Calculated properties

Na9FeMo6O24 [R-3, No. 148] / r2SCAN+U / Fe 3d PDOS per atom integrated over occupied states: 5.6 / DOS-weighted average of E − E_VBM over occupied Fe 3d states: -5.49 eV / Mo 4d PDOS per atom integrated over occupied states: 3.4 / DOS-weighted average of E − E_VBM over occupied Mo 4d states: -3.56 eV / O 2p PDOS per atom integrated over occupied states: 4.9 / DOS-weighted average of E − E_VBM over occupied O 2p states: -1.91 eV
Ba8Pt3Si43 [R32, No. 155] / DFT (r2SCAN) / Ba 5p PDOS per atom integrated over occupied states: 6.0 / centre of gravity of the occupied Ba 5p states with respect to the Fermi energy: -14.42 eV / Pt 5d PDOS per atom integrated over occupied states: 9.1 / centre of gravity of the occupied Pt 5d states with respect to the Fermi energy: -4.13 eV / Si 3p PDOS per atom integrated over occupied states: 3.0 / centre of gravity of the occupied Si 3p states with respect to the Fermi energy: -4.37 eV
CdBiSb [P1] / r2SCAN+rVV10 / Cd 4d PDOS per atom integrated over occupied states: 10 / centre of gravity of the occupied Cd 4d states with respect to the Fermi energy: -9.10 eV / Bi 6s PDOS per atom integrated over occupied states: 1.9 / centre of gravity of the occupied Bi 6s states with respect to the Fermi energy: -10.95 eV / Bi 6p PDOS per atom integrated over occupied states: 3.3 / centre of gravity of the occupied Bi 6p states with respect to the Fermi energy: -2.73 eV
Li3AtCl2 [Imm2, No. 44] / DFT (r2SCAN) / At 6p PDOS per atom integrated over occupied states: 5.7 / DOS-weighted average of E − E_VBM over occupied At 6p states: -1.19 eV / Cl 3p PDOS per atom integrated over occupied states: 5.8 / DOS-weighted average of E − E_VBM over occupied Cl 3p states: -3.29 eV
Sc4SbTe3 [Cmmm, No. 65] / r2SCAN+rVV10 / Sc 3d PDOS per atom integrated over occupied states: 2.0 / centre of gravity of the occupied Sc 3d states with respect to the Fermi energy: -2.82 eV / Sb 5s PDOS per atom integrated over occupied states: 1.6 / centre of gravity of the occupied Sb 5s states with respect to the Fermi energy: -10.29 eV / Sb 5p PDOS per atom integrated over occupied states: 4.0 / centre of gravity of the occupied Sb 5p states with respect to the Fermi energy: -3.32 eV
Ca2Pt3AuAl4 [P-4m2, No. 115] / DFT (r2SCAN) / Pt 5d PDOS per atom integrated over occupied states: 9.2 / centre of gravity of the occupied Pt 5d states with respect to the Fermi energy: -3.84 eV / Au 5d PDOS per atom integrated over occupied states: 9.6 / centre of gravity of the occupied Au 5d states with respect to the Fermi energy: -5.68 eV / Al 3p PDOS per atom integrated over occupied states: 2.3 / centre of gravity of the occupied Al 3p states with respect to the Fermi energy: -3.49 eV
Ti3PdAl4 [P4/mmm] / DFT (r2SCAN) / Ti 3d PDOS per atom integrated over occupied states: 3.0 / centre of gravity of the occupied Ti 3d states with respect to the Fermi energy: -1.39 eV / Pd 4d PDOS per atom integrated over occupied states: 9.4 / centre of gravity of the occupied Pd 4d states with respect to the Fermi energy: -4.16 eV / Al 3p PDOS per atom integrated over occupied states: 2.4 / centre of gravity of the occupied Al 3p states with respect to the Fermi energy: -3.27 eV
TiCo4Ga3 [I4/mmm, No. 139] / DFT (r2SCAN) / Ti 3d PDOS per atom integrated over occupied states: 2.9 / centre of gravity of the occupied Ti 3d states with respect to the Fermi energy: -2.57 eV / Co 3d PDOS per atom integrated over occupied states: 7.9 / centre of gravity of the occupied Co 3d states with respect to the Fermi energy: -2.15 eV / Ga 4s PDOS per atom integrated over occupied states: 1.1 / centre of gravity of the occupied Ga 4s states with respect to the Fermi energy: -7.77 eV
TlAc3O3 [C2/m, No. 12] / r2SCAN+rVV10 / Tl 6s PDOS per atom integrated over occupied states: 1.3 / centre of gravity of the occupied Tl 6s states with respect to the Fermi energy: -6.15 eV / Tl 6p PDOS per atom integrated over occupied states: 2.1 / centre of gravity of the occupied Tl 6p states with respect to the Fermi energy: -0.66 eV / Ac 6d PDOS per atom integrated over occupied states: 1.3 / centre of gravity of the occupied Ac 6d states with respect to the Fermi energy: -3.79 eV
AgBi2SbO6 [R3] / DFT (r2SCAN) / Sb 5s PDOS per atom integrated over occupied states: 0.7 / DOS-weighted average of E − E_VBM over occupied Sb 5s states: -8.27 eV / Sb 5p PDOS per atom integrated over occupied states: 1.1 / DOS-weighted average of E − E_VBM over occupied Sb 5p states: -5.06 eV / O 2p PDOS per atom integrated over occupied states: 5.0 / DOS-weighted average of E − E_VBM over occupied O 2p states: -3.03 eV
TiNbCu2Ge4 [P4mm, No. 99] / DFT (r2SCAN) / Ge 4s PDOS per atom integrated over occupied states: 1.4 / centre of gravity of the occupied Ge 4s states with respect to the Fermi energy: -9.13 eV / Ge 4p PDOS per atom integrated over occupied states: 2.9 / centre of gravity of the occupied Ge 4p states with respect to the Fermi energy: -3.78 eV
Ba5AuN [C2/c, No. 15] / DFT (r2SCAN) / Ba 5p PDOS per atom integrated over occupied states: 6.0 / centre of gravity of the occupied Ba 5p states with respect to the Fermi energy: -14.36 eV / Au 5d PDOS per atom integrated over occupied states: 9.9 / centre of gravity of the occupied Au 5d states with respect to the Fermi energy: -4.76 eV / N 2p PDOS per atom integrated over occupied states: 4.7 / centre of gravity of the occupied N 2p states with respect to the Fermi energy: -2.02 eV